r2SCAN+rVV10 gives triclinic GdBi₃O₆ (P1̄) a total spin moment of 0.00 μB/formula unit. r²SCAN gives orthorhombic Cu₂TiO₅ (Pnnm) a total spin moment of 0.00 μB/formula unit. vdW-DF3-opt2 predicts that monoclinic Cs₂Ta₃Ru₂MoTe₆ (Pm) has a total spin moment of 0.00 μB/formula unit. r²SCAN predicts that KGdS2 (R-3m) (remark: other calculations of this phase find no net moment) has a total spin moment of 7.0 μB/formula unit. r²SCAN gives trigonal Al₄N₅H₃ (P3) a total spin moment of 0.00 μB/formula unit. r²SCAN predicts that monoclinic ScAm₂TaO₆ (P2₁/c) has a total spin moment of 0.00 μB/formula unit. optB88-vdW gives alpha-TiCl₃ a total spin moment of 1.00 μB/formula unit. r²SCAN gives orthorhombic LuZrMnB₆ (Pbam) a total spin moment of 0.00 μB/formula unit. r²SCAN predicts that hexagonal Ti₆CoGa₂ (P6̄2m) has a total spin moment of 0.00 μB/formula unit. GGA-PBE predicts that monoclinic Cs₂BaSn₄ (P2₁/m) has a total spin moment of 0.00 μB/formula unit. WC predicts that hexagonal Co₇Si₄ (P6̄m2) (remark: another spin order may be lower) has a total spin moment of 2.00 μB/formula unit. r²SCAN gives cubic Nb₂Ir₆B (Fm3̄m) a total spin moment of 0.00 μB/formula unit.